Q: What does r²SCAN + SOC give for monoclinic Ca2GaGeN (space group #11) (remark: The undoped crystal's own electrons and holes change the coefficient by 10 μV/K or more up to 10¹⁹ per cm³ at 300 K, up to 10¹⁹ at 600 K and up to 10²⁰ at 900 K, and the second set's often at heavier doping and lower temperature too. Those values hang on the gap, and on giving electrons and holes the same relaxation time. r2SCAN usually makes a gap too narrow. HSE06 gives these bands a gap of 0.42 eV)?
A: The undoped electrical conductivity over relaxation time along the best-conducting direction at 300 K is 1.0 ×10¹⁸ per Ω m s, the undoped electrical conductivity over relaxation time along the best-conducting direction at 600 K is 7.3 ×10¹⁸ per Ω m s, the undoped electrical conductivity over relaxation time along the best-conducting direction at 900 K is 18 ×10¹⁸ per Ω m s, the intrinsic conductivity per relaxation time σ/τ at 300 K along the second most conductive axis is 0.19 ×10¹⁸ per Ω m s, the intrinsic conductivity per relaxation time σ/τ at 600 K along the second most conductive axis is 1.3 ×10¹⁸ per Ω m s and the intrinsic conductivity per relaxation time σ/τ at 900 K along the second most conductive axis is 2.8 ×10¹⁸ per Ω m s.

Task: estimate the r2SCAN result for hexagonal intermetallic Zr2Cu3Zn (space group #194).
Answer: R(450 nm) 55 %, R(550 nm) 59 %, R(633 nm) 62 % and R(650 nm) 62 %

Q: What does r²SCAN+rVV10 give for rhombohedral intermetallic Ca2NiRh (space group #160)?
A: The magnetisation μ0M is 0.031 T and the spin polarisation P(EF) is -61 %.

Task: estimate the MACE-MPA-0 (machine-learned potential) result for rhombohedral intermetallic La2Co3Ir (space group #166).
Answer: polycrystalline transverse sound velocity 1.359 km/s and elastic Debye temperature θD 177.8 K

Task: estimate the HSE06 result for a (0 0 1) slab of tetragonal strontium gallium tantalate (space group #87) (top layer Sr2O2, then GaTaO4, from the bulk band edges).
Answer: E_vac − E_CBM -0.73 eV

Q: What does r2SCAN give for Cu4InGa (space group C2/m)?
A: The per-atom electron population of the occupied Cu(3d) states is 9.7, the occupied Cu 3d band center relative to the Fermi level is -3.25 eV, the per-atom electron population of the occupied In(5s) states is 1.2, the occupied In 5s band center relative to the Fermi level is -6.09 eV, the per-atom electron population of the occupied In(5p) states is 2.5 and the occupied In 5p band center relative to the Fermi level is -3.68 eV.

Task: estimate the r²SCAN+rVV10 result for tetragonal Cs2NaNpCl6 (cesium sodium neptunium chloride) (space group #87).
Answer: absolute value of the spin moment μS at the Np site (SOC included) 3.54 μ_B and total spin magnetic moment with spin-orbit coupling 3.88 μB per formula unit

Q: What does HSE06 give for the fluorine interstitial complexed with substitutional silicon on the zirconium site (F_{i}–Si_{Zr}) in monoclinic zirconium oxide (remark: the host may rearrange around Si_Zr–F_i(0); Si_Zr–F_i can rearrange into a lower defect)?
A: The (0/-1) charge transition level above the VBM is 1.19 eV and the (0/-1) charge transition level below the CBM is 4.02 eV.